* VTi3C3 [Cmcm]: DFT (r2SCAN) Vzz(V) -9.64 ×10²¹ V/m², ηQ(V) 0.73, magnitude of the V quadrupole coupling constant 12.1 MHz, highest NQR transition frequency for V 2.45 MHz
* GaIn5Rh4Ru2 [I4mm]: DFT (r2SCAN) lowest zone-center optical phonon frequency (negative if imaginary) 74.36 1/cm
* Ir2MgSi [Cmcm]: DFT (r2SCAN) C_abs/V of a small sphere in water (400–700 nm) 16 μm²/μm³, C_abs/V of a small sphere in water (700–1350 nm) 6.2 μm²/μm³
* LiFePO4 [Pnma]: hybrid DFT (HSE06) high-frequency dielectric constant 2.92, refractive index (RI) 1.71, birefringence 0.011, below-bandgap Fresnel reflectance 0.068, electronic contribution to the polarizability 6.76 Å³ per formula unit; vs observed: refractive index 1.696 (triphylite, at 589 nm, least principal value), size of the birefringence 0.007 (triphylite, at 589 nm)
* Ti3GeO8 [C222], interstitial O: r2SCAN with HSE06 band edges (+2/+3) CTL above the VBM 0.68 eV, (+2/+3) CTL below the CBM 3.29 eV, (0/+2) CTL above the VBM 1.19 eV, (0/+2) CTL below the CBM 2.78 eV, (-2/0) CTL above the VBM 2.70 eV, (-2/0) CTL below the CBM 1.26 eV
* ScMnCu4Zn2 [P4/mmm]: DFT (r2SCAN) bulk resistivity times mean free path along the axis where the product is largest 21.3 ×10⁻¹⁶ Ω m²
* Y4Te3Se4 [C2/m], electrons: HSE06 + SOC thermopower S with 1e+18 carriers/cm³ at 600 K -689 μV K⁻¹, thermopower S with 1e+19 carriers/cm³ at 600 K -491 μV K⁻¹, thermopower S with 1e+20 carriers/cm³ at 600 K -297 μV K⁻¹, thermopower S with 1e+21 carriers/cm³ at 600 K -112 μV K⁻¹
* C18H20Ag2N4O6S2 [P-1]: r2SCAN+rVV10 elastic stiffness C11 42.5 GPa, elastic stiffness C12 13.7 GPa, elastic stiffness C13 10.0 GPa, elastic stiffness C22 18.1 GPa, elastic stiffness C23 9.8 GPa, elastic stiffness C33 32.8 GPa